First-principles data

* hexagonal gallium monophosphide: r²SCAN unit cell volume (Z = 2) 82.22 Å³
* YGaO2S (space group P4mm): PBEsol cell volume V 76.10 Å³, number of atoms in the cell 5
* CdZn4S2Te3 (space group R3m): optB88-vdW unit cell volume (hexagonal axes, 30 atoms) 817.8 Å³
* Ba2BeF6 (space group Fm-3m, cubic): HSE06 cell volume V 499.0 Å³, number of formula units Z 4, volume per atom 13.86 Å³
* potassium tetratitanate (K2Ti4O9) (space group C2/m, monoclinic): r²SCAN+rVV10 unit cell volume (60 atoms) 784.8 Å³, volume per atom 13.08 Å³
* Sr2PtRh3 (space group R-3m, rhombohedral): rev-vdW-DF2 volume of the conventional unit cell (hexagonal axes, Z = 3) 344.1 Å³
* MoRu (space group P-6m2, hexagonal): PBEsol unit-cell volume 28.60 Å³, number of atoms in the cell 2, volume per atom 14.30 Å³
* thallium(I) metaphosphate (TlPO3) (space group P2_1/c, monoclinic): HSE06 unit cell volume 365.0 Å³, number of atoms in the cell 20, volume per atom 18.25 Å³
* TiMo2 (space group Cmmm, orthorhombic): r²SCAN+SOC unit cell volume 187.7 Å³, number of formula units Z 4
* CaNi3ZnAl (space group P2/m, monoclinic): r²SCAN volume of the conventional unit cell (Z = 1) 88.44 Å³
* TaPtCu (space group Ama2, orthorhombic): r²SCAN unit cell volume 178.3 Å³, number of atoms in the cell 12
* HgZn4S3Se2 (space group Imm2): LDA volume of the conventional unit cell 421.1 Å³, number of atoms in the cell 20
* elemental rhodium (Rh) (space group Fm-3m, cubic): PBEsol cell volume 54.01 Å³, number of atoms in the cell 4, volume per atom 13.50 Å³
* BaCa5 (space group C2/m, monoclinic): r²SCAN unit cell volume (Z = 2) 556.8 Å³
* La12Co6Ge (space group Im-3, cubic): r²SCAN cell volume (Z = 2) 1037 Å³
* Mn3Co3S8 (space group R-3m, rhombohedral): MACE-MPA-0 (machine-learned potential) unit cell volume (hexagonal axes, Z = 3) 644.3 Å³
* TaNbS4 (space group Pm, monoclinic): r²SCAN+D3(BJ) unit cell volume 116.5 Å³, number of atoms in the cell 6
* BeHg2Zn2O5 (space group C2/m): PBE unit cell volume 260.3 Å³, number of formula units Z 2
* In4AlP5 (space group R3m): PBE unit-cell volume (hexagonal axes) 757.2 Å³, number of formula units Z 3
* Mn5Fe2Pt3 (space group P4/mmm, tetragonal): PBEsol cell volume V (Z = 1) 127.8 Å³
* SiBiSe3 (space group R-3): rVV10 conventional cell volume (hexagonal axes) 842.4 Å³, number of atoms in the cell 30
* SrCaCu4 (space group Imm2, orthorhombic): r²SCAN volume of the conventional unit cell (12 atoms) 232.9 Å³
* MnCo4Al2Ga (space group Pmmm): PBEsol unit cell volume 90.11 Å³, number of formula units Z 1
* YbIn2O4 (space group R-3m, rhombohedral): PET-OMat-S (machine-learned potential) unit cell volume (hexagonal axes) 321.0 Å³, number of formula units Z 3
* BaHgS2 (space group Pmc2_1, orthorhombic): revPBE volume of the unit cell 481.9 Å³, number of atoms in the cell 16
* SrAuCd (space group Pnma, orthorhombic): r²SCAN unit-cell volume 312.8 Å³, number of formula units Z 4
* indium mononitride (InN) (space group F-43m, cubic): LAK unit-cell volume (8 atoms) 130.0 Å³
* RhPdSi (space group P-62m, hexagonal): PBEsol unit cell volume (Z = 3) 122.8 Å³
* HfTi3Si4 (space group Pm, monoclinic): rev-vdW-DF2 unit cell volume 122.9 Å³, number of formula units Z 1
* Zn5Se3Te2 (space group Imm2, orthorhombic): r²SCAN volume of the conventional unit cell 498.8 Å³, number of atoms in the cell 20
* Ga2SeS (space group Cm): HSE06+D3 conventional cell volume 580.4 Å³, number of formula units Z 6
* WCrO6 (space group P4cc, tetragonal): PBEsol conventional cell volume 198.0 Å³, number of formula units Z 2